DFT results

crystal & symmetry & theory & m(Ta) [μ_B] \\
\hline
Sc$_{5}$TaCo$_{6}$ & Immm, no. 71 & r²SCAN & -0.32 \\